DFT results

AlB2-type LuB<sub>2</sub> (P6/mmm, no. 191)
functional: PBE0
ΔE<sub>f</sub>: -0.7 eV/atom